First-principles data

crystal & symmetry & theory & result \\
\hline
FeRuSi2 & P21 & r2SCAN & unit cell volume (Z = 2) 98.16 Å³ \\
trigonal Te & P3121 & PBE & unit cell volume 105.0 Å³; number of atoms in the cell 3 \\
Mg$_3$S$_2$Se & #71 & r2SCAN & unit cell volume 222.7 Å³; number of formula units Z 2 \\
TiMo2RuN4 & P-3m1 & rev-vdW-DF2 & unit cell volume 78.99 Å³; number of formula units Z 1 \\
GaOF & #92 & r2SCAN & unit cell volume 133.8 Å³; number of formula units Z 4 \\
NiCo$_5$P$_3$ & #38 & PET-OMat-S (machine-learned potential) & unit cell volume (18 atoms) 193.3 Å³ \\
Zr$_4$Se$_3$Te$_5$ & #6 & rVV10 & unit cell volume 353.7 Å³; number of formula units Z 1 \\
Ti$_2$SrBaO$_6$ & #160 & PBE & unit cell volume (hexagonal axes, 30 atoms) 386.9 Å³; volume per atom 12.90 Å³ \\
Zn$_2$Mg$_2$CdSTe$_4$ & #8 & PBEsol & unit cell volume 582.2 Å³; number of formula units Z 2; volume per atom 29.11 Å³ \\
Sb$_3$O$_7$F & #65 & r2SCAN & unit cell volume (Z = 2) 262.9 Å³; volume per atom 11.95 Å³ \\
Cu$_3$Ti$_2$Hf & #164 & r2SCAN & unit cell volume 91.38 Å³; number of formula units Z 1 \\
Hg$_3$CdTe$_4$ & #115 & Stillinger-Weber (force field) & unit cell volume 270.2 Å³; number of atoms in the cell 8 \\
MnLu$_2$O$_4$ & #66 & r2SCAN+U & unit cell volume 386.4 Å³; number of atoms in the cell 28 \\
Zn$_4$SSe$_2$Te & #121 & PET-OMAD-S (machine-learned potential) & unit cell volume 364.8 Å³; number of atoms in the cell 16 \\
Al$_2$Rh$_3$Fe & #123 & PBEsol & unit cell volume (Z = 1) 78.36 Å³; volume per atom 13.06 Å³ \\
Pd$_2$IrNb$_3$ & #123 & LDA & unit cell volume 92.46 Å³; number of atoms in the cell 6 \\
Ta5V3 & P4/mmm & r2SCAN & unit cell volume (Z = 1) 130.8 Å³ \\
Mo$_3$N$_2$ & #166 & HSE06 & unit cell volume (hexagonal axes) 164.6 Å³; number of formula units Z 3; volume per atom 10.97 Å³ \\
InVS2Se2 & Cm & PBE+D3(BJ) & unit cell volume (Z = 2) 261.4 Å³; volume per atom 21.78 Å³ \\
Sr16Cu8O23 & P-1 & r2SCAN+U & unit cell volume 696.5 Å³; number of formula units Z 1 \\
CuBr & P63mc & PET-OMAD-S (machine-learned potential) & unit cell volume (4 atoms) 87.21 Å³; volume per atom 21.80 Å³ \\
TiHf$_2$Te$_6$ & #164 & rVV10 & unit cell volume (9 atoms) 271.6 Å³ \\
ZnCd$_3$S$_3$Te & #6 & Stillinger-Weber (force field) & unit cell volume 205.5 Å³; number of formula units Z 1 \\
FeSn3 & Cmce & r2SCAN & unit cell volume 730.9 Å³; number of atoms in the cell 32; volume per atom 22.84 Å³ \\